Simulation summary

DFT-r2SCAN gives the (010) surface of TiMnSb (Pnma) (3.8 Å film) (remark: doubtful) an average nearest-neighbor distance of 2.764 angstrom, a vertical distance between the film's topmost and bottommost nuclei of 2.871 angstrom and a closest atom–atom distance of 2.751 angstrom. DFT-r2SCAN gives Pd5Ga6 (Immm) a density of states at the Fermi level of 0.35 per eV per atom. DFT-HSE06 predicts that cadmium at the tin position in Pd9Ag2Sn (P4/mmm) (1 in 4) has an energy of substitution of 1.13 eV. r2SCAN+rVV10 gives Tl3Bi2PuS6 (C2/m) a mean net atomic charge of Tl from Bader analysis of 0.60 e, a mean net atomic charge of Bi from Bader analysis of 1.36 e, a mean net atomic charge of Pu from Bader analysis of 1.81 e and a mean net atomic charge of S from Bader analysis of -1.06 e. DFT-r2SCAN gives ScZrZn6 (P-6m2) a mean net atomic charge of Sc from Bader analysis of 1.48 e, a mean net atomic charge of Zr from Bader analysis of 1.36 e and a mean net atomic charge of Zn from Bader analysis of -0.47 e. r2SCAN+U+rVV10 predicts that molybdenum oxytrichloride (P21/c) has a magnitude of the O quadrupole coupling constant of 2.25 MHz and a highest nuclear quadrupole resonance frequency of oxygen of 0.648 MHz. GW (G0W0@r2SCAN) gives ordered CdS0.75Te0.125Se0.125 (Pm) (on the lattice of Hg8S6TeSe) a theoretical minimum direct band gap of 1.844 eV. PET-OMat-S (machine-learned potential) gives Ta2BeNb3 (R-3m) an E_form of 0.17 eV/atom. DFT-r2SCAN gives LiVPt6 (P4/mmm) a V spin moment magnitude (with SOC) of 1.08 μ_B. DFT-r2SCAN predicts that ordered Sr0.5Ca0.5CO3 (C2/c) has a Sr-site Vzz of 2.53 ×10²¹ V/m², a η of the EFG at Sr of 0.29, a magnitude of the Sr quadrupole coupling constant of 18.6 MHz, a highest nuclear quadrupole resonance frequency of strontium of 3.08 MHz, a Ca-site Vzz of -1.40 ×10²¹ V/m² and a η of the EFG at Ca of 0.70. DFT-r2SCAN predicts that i-MAX Y2Mo4Al3C3 (C2/c) has an Y 4d PDOS at EF (states/eV/Y atom) of 0.52, a Mo 4d PDOS at EF (states/eV/Mo atom) of 1.08, an Al 3p PDOS at EF (states/eV/Al atom) of 0.22 and a C 2p PDOS at EF (states/eV/C atom) of 0.11. r2SCAN with HSE06 band edges gives Li on Mg's site in MgSn2O5 (Cmcm) (remark: further charges may be stable) an acceptor level (0/1-) above Ev of 1.61 eV and an acceptor level (0/1-) below Ec of 1.99 eV. r2SCAN with HSE06 band edges gives ruthenium at the titanium position in ordered PbZr0.5Ti0.5O3 (R3m) (in the growth that favours it most) a defect formation energy of the -2 charge state for EF at the valence band edge of 5.54 eV, a defect formation energy of the -3 charge state for EF at the valence band edge of 10.27 eV and a defect formation energy of the -4 charge state for EF at the valence band edge of 13.84 eV. DFT-r2SCAN predicts that BaCuAl6 (P4/mmm) has a ħω_p of 4.47 eV, a root-mean-square Fermi velocity of 7.17 ×10⁵ m/s, an electrical resistivity times electron MFP of 19.4 ×10⁻¹⁶ Ω m², a min. plasma freq. of 3.13 eV, an ωp,max of 5.01 eV and a ρ × λ (best axis) of 15.6 ×10⁻¹⁶ Ω m². DFT-PBEsol gives Mg5PdIn2 (I4/mmm) a S-wave velocity of the polycrystalline material of 2.062 km s⁻¹ and a ΘD (elastic) of 254.4 K. r2SCAN+rVV10 gives In(001) deposited on TiSe(10-10), coincidence cell 2 a work of interfacial separation of 0.951 J/m^2, a smallest cross-interface atomic separation of 2.97 angstrom and a work function difference (film minus the substrate) of 0.153 eV. DFT-HSE06 predicts that Y2Sc3In2N7 (R3m) (-1.5% biaxial strain in the (0001) plane) has a theoretical band-gap energy of 1.54 eV. r2SCAN+rVV10 predicts that Ni6SiGa (P4/mmm) (remark: doubtful: the average over energy may be far from the value at the Fermi level itself, and can even change the other way) has a DOS near EF (about ±0.2 eV) of 0.565 states/eV per atom. r2SCAN+rVV10 predicts that C12H8Cu3N14O6 (P-1) has a width of the fully spin-polarized energy window below the VBM of 0.32 eV and a CBM offset between the two spin channels of 1.33 eV. r2SCAN+rVV10 predicts that KTl2TbCl6 (P21/c) has a ⟨V_Bader⟩(K) of 20.6 Å3, a ⟨V_Bader⟩(Tl) of 31.8 Å3, a ⟨V_Bader⟩(Tb) of 15.4 Å3 and a ⟨V_Bader⟩(Cl) of 33.8 Å3. r2SCAN+rVV10 with HSE06 band edges predicts that NaHoS2(0001) deposited on Cs2S3(110) (remark: 4f levels left out) has a valence band offset Ev(film) − Ev(substrate) of -0.719 eV and a conduction band offset Ec(film) − Ec(substrate) of -0.0251 eV. DFT-PBEsol gives HfPd5Al (P4/mmm) a DOS near EF (about ±0.2 eV) of 0.182 states/eV per atom, a Voigt–Reuss–Hill shear modulus of 74.73 GPa, a polycrystalline Young's modulus (Hill) of 196.3 GPa, a c11 of 253.9 GPa, a c12 of 139.9 GPa and a c13 of 135.6 GPa. r2SCAN+U gives CrSnF4 (C2/c) (remark: without LO-TO splitting) a highest Γ-point phonon frequency of 500 cm⁻¹. r2SCAN+rVV10 predicts that GeSb4S7 (P-3m1) (-0.75% biaxial strain in the (0001) plane) has a harmonic mean of the directional hole effective masses of 0.549 mₑ, an E_strain of 1.050 meV per atom and a mean biaxial stress (tension positive) of -0.909 GPa. r2SCAN+rVV10 predicts that ordered Mg0.5Zn0.5Se (Pna21) has an average phonon frequency of the Mg atoms of 252 cm⁻¹, an average phonon frequency of the Zn atoms of 145 cm⁻¹ and an average phonon frequency of the Se atoms of 148 cm⁻¹. DFT-r2SCAN gives NaYS2 (R-3m) an E_form of -2.15 eV/atom. DFT-r2SCAN predicts that La2NiSi (R3m) has a dip position in the reflection spectrum of 560 nm and a minimum reflectance of the dip of 47 %. DFT-r2SCAN predicts that ordered Ta0.5Nb0.5 (P21/m) has a shear elastic modulus of 48.2 GPa, a Young's modulus (Y) of 133 GPa, a ν of 0.38, a mass density of 12.6 g/cc, a bulk modulus of 189 GPa and an elastic anisotropy (universal index) of 0.11. r2SCAN with HSE06's shift gives amorphous As9Sb31Se60 (at.%) (remark: a learned potential made the glass) a refractive index (1550 nm) of 3.213. DFT-r2SCAN predicts that CaTi2Te5 (P4/mmm) (remark: the magnetic order is undecided) has a maximum local magnetic moment of 0.94 μ_B, a μ_0M_s of 0.11 T, an absolute value of the spin polarization at EF of 32 % and an energy of the lowest non-ferromagnetic order relative to the ferromagnetic state of 3 meV per magnetic atom. DFT-r2SCAN predicts that Y2TeO6 (P212121) has an E_form of -2.79 eV/atom. DFT-r2SCAN predicts that Y2V2Ge2C (I4/mmm) has a magnetic moment of 0.00 μB per atom.